{"formula": "rutile SnO₂", "case": "(100) facet, 4.8 Å thick film", "xc": "DFT-PBEsol", "surface energy γ [J m⁻²]": 1.27}
{"formula": "Ba13Pd2Pt5", "sg": "C2/m", "case": "(20-1) surface", "xc": "r2SCAN+rVV10", "surface energy γ [J m⁻²]": 0.35}
{"formula": "RhB", "sg": "P63/mmc", "case": "(10-10) surface, 5.8 Å film", "xc": "DFT-PBE", "remark": "doubtful: it includes the strain energy of another functional's geometry", "surface energy γ [J m⁻²]": 2.34}
{"formula": "InAuNiSn", "sg": "P3m1, No. 156", "case": "(11-20) facet, 6.3 Å thick film", "xc": "MACE-MPA-0 (machine-learned potential)", "surface energy γ [J m⁻²]": 0.77}
{"formula": "InAlGa₂P₄", "sg": "Cm, No. 8", "case": "(010) facet, 7.9 Å thick film", "xc": "SevenNet-l3i5 (machine-learned potential)", "surface energy γ [J m⁻²]": 0.64}
{"formula": "BaLaAu₂Ge₂", "sg": "P-3m1, No. 164", "case": "(0001) facet", "xc": "DFT-PBE", "surface energy γ [J m⁻²]": 0.71}
{"formula": "Ru₃Sb", "sg": "Pm-3m, No. 221", "case": "(111) facet, 6.8 Å thick film", "xc": "RPBE", "remark": "doubtful: it includes the strain energy of another functional's geometry", "surface energy γ [J m⁻²]": 0.98}
{"formula": "Ba₃BiBO₃", "sg": "P6₃/mmc, No. 194", "case": "(0001) facet", "xc": "r2SCAN+rVV10", "remark": "may be polar", "surface energy γ [J m⁻²]": 0.81}
{"formula": "AsP", "sg": "R3m, No. 160", "case": "(11-20) facet, 5.4 Å thick film", "xc": "DFT-PBE", "remark": "doubtful: it includes the strain energy of another functional's geometry", "surface energy γ [J m⁻²]": 0.48}
{"formula": "Pd₃Sb₂Se₂", "sg": "P-3m1, No. 164", "case": "(0001) facet", "xc": "DFT-r2SCAN", "surface energy γ [J m⁻²]": 0.15}
{"formula": "Mo₂AsP", "sg": "Pmn2₁, No. 31", "case": "(100) facet, 8.2 Å thick film", "xc": "WC", "remark": "doubtful: it includes the strain energy of another functional's geometry", "surface energy γ [J m⁻²]": 2.10}
{"formula": "Ni3Sn2", "sg": "Pnma", "case": "(001) surface, 4.1 Å film", "xc": "PET-OMat-S (machine-learned potential)", "surface energy γ [J m⁻²]": 1.09}
{"formula": "Cr₃B₄", "sg": "Immm, No. 71", "case": "(100) facet, 4.4 Å thick film", "xc": "DFT (LDA)", "remark": "doubtful: it includes the strain energy of another functional's geometry", "surface energy γ [J m⁻²]": 4.39}
{"formula": "CdSnS₂", "sg": "P4/mmm, No. 123", "case": "(110) facet, 11.1 Å thick film", "xc": "DFT-PBE", "remark": "doubtful: it includes the strain energy of another functional's geometry", "surface energy γ [J m⁻²]": 0.14}
{"formula": "HgCrO₄", "sg": "Cmcm, No. 63", "case": "(001) facet, non-spin-polarized", "xc": "r2SCAN+rVV10", "remark": "perhaps lowered by a distortion", "surface energy γ [J m⁻²]": 0.55}
{"formula": "monoclinic HfO2", "sg": "P21/c", "case": "(010) surface, 7.8 Å film", "xc": "SCAN", "remark": "doubtful: it includes the strain energy of another functional's geometry", "surface energy γ [J m⁻²]": 2.85}
{"formula": "W₂MoN₃", "sg": "P-62m, No. 189", "case": "(10-10) facet, 4.3 Å thick film", "xc": "DFT-r2SCAN", "remark": "doubtful: it includes the strain energy of another functional's geometry", "surface energy γ [J m⁻²]": 2.38}
{"formula": "fcc Pd", "case": "(111) facet, 4.6 Å thick film", "xc": "DFT-PBE", "surface energy γ [J m⁻²]": 1.32, "expt.": "Pd (fcc, Fm-3m): mean surface energy 2.1 J/m²"}
{"formula": "alpha-MoSi₂", "case": "(001) facet", "xc": "DFT-PBE", "surface energy γ [J m⁻²]": 2.31}
{"formula": "Zr11Te8", "sg": "P2/m", "case": "(101) surface", "xc": "r2SCAN+rVV10", "surface energy γ [J m⁻²]": 0.41}
{"formula": "La₂NS", "sg": "R-3m, No. 166", "case": "(10-14) facet", "xc": "DFT-r2SCAN", "surface energy γ [J m⁻²]": 0.67}
{"formula": "Cs₂Mg₂(SO₄)₃", "sg": "P2₁3, No. 198", "case": "(110) facet", "xc": "DFT-r2SCAN", "surface energy γ [J m⁻²]": 0.73}
{"formula": "La2OsSiAs", "sg": "P4/nmm", "case": "(001) surface", "xc": "DFT-r2SCAN", "surface energy γ [J m⁻²]": 0.49}
{"formula": "TaW₂Mo", "sg": "Cmm2, No. 35", "case": "(010) facet, 6.8 Å thick film", "xc": "PET-OMAD-S (machine-learned potential)", "surface energy γ [J m⁻²]": 3.19}